Simulation summary

With MACE-MPA-0 (machine-learned potential), we obtain for Mo2ZrN (space group Cmmm, orthorhombic) a lowest optical phonon at the zone centre (negative if imaginary) of 55.57 cm⁻¹.
With r2SCAN meta-GGA, we obtain for BeZn4S5 (space group I-4m2) (+2.4% biaxial strain in the (001) plane, other dimensions held) a lowest optical phonon at the zone centre (negative if imaginary) of 73.05 cm⁻¹, a mean electronic relative permittivity of 5.321, a long-wavelength refractive index (mean over directions) of 2.307 and a birefringence (extraordinary less ordinary index) of -0.005.
Calculations on MgGe2S2Se (space group Immm, orthorhombic) with r2SCAN meta-GGA yield a lowest optical phonon at the zone centre (negative if imaginary) of -146.6 cm⁻¹.
With rVV10, we obtain for Ti5S2Se6Te2 (space group P3m1) (-1% biaxial strain in the (0001) plane) a lowest optical phonon at the zone centre (negative if imaginary) of 15.37 cm⁻¹.
With GAM, we obtain for TiMnCoGe (space group F-43m, cubic) a lowest optical phonon at the zone centre (negative if imaginary) of 258.7 cm⁻¹.
Calculations on KC2N2Br (space group C2/m) with PET-MAD-S 1.6 (machine-learned potential) yield a lowest optical phonon at the zone centre (negative if imaginary) of -100.9 cm⁻¹.
Calculations on In6AlP6Sb (space group R3m, rhombohedral) with r2SCAN meta-GGA yield a lowest optical phonon at the zone centre (negative if imaginary) of 26.40 cm⁻¹.
Calculations on YSc4GaN6 (space group Pmmm, orthorhombic) with DFT (PBEsol) yield a lowest optical phonon at the zone centre (negative if imaginary) of -84.08 cm⁻¹.
With optB88-vdW, we obtain for L11 PtPd a lowest optical phonon at the zone centre (negative if imaginary) of 98.09 cm⁻¹.
Calculations on YPd2Al (space group P63/mmc, hexagonal) (at 12 GPa) with HSE12 yield a lowest optical phonon at the zone centre (negative if imaginary) of 85.33 cm⁻¹.
With r2SCAN+D3(BJ), we obtain for Cs2NaRhI4Br2 (space group C2/m) a lowest optical phonon at the zone centre (negative if imaginary) of 25.49 cm⁻¹, a mean electronic relative permittivity of 3.921 and a long-wavelength refractive index (mean over directions) of 1.980.
Calculations on BaPdSiGe2 (space group I4mm, tetragonal) (+1% biaxial strain in the (100) plane) with HSE06 hybrid DFT yield a lowest optical phonon at the zone centre (negative if imaginary) of 106.3 cm⁻¹.